Within DFT (r2SCAN), 119Sn Mössbauer spectroscopy of SnGeSiO₆ (space group P312) is found to have an isomeric shift of Sn referred to CaSnO₃ or SnO₂ of -0.02 mm/s, a ΔE_Q(Sn) of 0.27 mm/s, an electric field gradient (EFG) V_zz at tin nuclei of -3.20 ×10²¹ V/m² and a quadrupole asymmetry parameter for tin of 0.00.
Within DFT-PBEsol, RaAu₂Br₆ (space group Immm) is found to have a frequency of the lowest Γ-point optical mode (negative values denote imaginary frequencies) of 21.92 cm-1.
NaLiPuCl₆ (space group P3̄1c) was studied in r2SCAN+U, where its J_s equals 0.20 T.
Within r2SCAN+DMFT at 600 K with a fixed double counting, paramagnetic, FeGa₃ (space group P6₃/mmc) (double counting: fixed, kelvin: 600) is found to have a DMFT gap in the paramagnetic phase of 0.0 eV and a ratio of the DMFT effective mass to the band mass of 1.40.
L21 Cu₂ZnAl was studied in DFT (r2SCAN), where its enthalpy of formation equals -0.18 eV atom⁻¹.
Within r2SCAN+rVV10, Tl₂SnAs₂O₆ (space group P3̄m1) is found to have an enthalpy of formation of -1.37 eV atom⁻¹.
Within DFT (r2SCAN), TaSbO4 (space group Pna21) is found to have an effective mass of electrons of 1.40 m₀.
Sc₄AuC₃ (space group P6₃/mmc) was studied in DFT (r2SCAN), where its calculated VBM–CBM gap equals 0.00 eV.
Within DFT (r2SCAN), CdMgSSe (space group Cm) is found to have an avg. NN distance at the Mg site (4 neighbors) of 2.515 Å.
CeNbGe₃ (space group P6₃/mmc) was studied in DFT (r2SCAN), where its net spin moment equals 0.00 μ_B/atom.
Within DFT (r2SCAN), Cs₃PuO₄(OH)₂·3H₂O (space group C2/c) is found to have a net spin moment of 0.05 μ_B/atom.
V_Ga in InGa₃N₄ (space group P4̄3m) (at the chemical potentials of the host's decomposition phases) was studied in r2SCAN with HSE06 band edges (remark: further charges may be stable), where its formation energy in the +3 charge state with the Fermi level at the valence band maximum equals 3.62 eV, its formation energy in the +2 charge state with the Fermi level at the valence band maximum equals 4.38 eV, its formation energy in the +1 charge state with the Fermi level at the valence band maximum equals 4.93 eV, its formation energy in the 0 charge state with the Fermi level at the valence band maximum equals 6.13 eV, its formation energy in the -1 charge state with the Fermi level at the valence band maximum equals 7.53 eV and its formation energy in the -2 charge state with the Fermi level at the valence band maximum equals 9.38 eV.